Simulation summary

rhombohedral ScCrB2O6 (#148) by r²SCAN+U (remark: the magnetic order is undecided) => net spin moment 0.30 Bohr magnetons per atom
cubic potassium tantalum oxide by r²SCAN => cell parameter a 3.996 Å, density 6.976 g/cc, average nearest-neighbor distance 2.163 Å, minimum distance from Ta to its nearest neighbors 1.998 Å, largest Ta–ligand distance in the first coordination shell 1.998 Å [lab value: a = 3.98 Å (cubic), density 7.012 g/cm³ (cubic perovskite)]